Calculated properties

Sr2Fe3O5 (space group Cmmm) by PBEsol -> cell volume 257.1 Å³, number of atoms in the cell 20, volume per atom 12.85 Å³
Fe<sub>2</sub>PdPtNi<sub>4</sub>B<sub>4</sub> (space group Amm2, orthorhombic) by PBEsol -> volume of the unit cell 226.6 Å³, number of atoms in the cell 24, volume per atom 9.441 Å³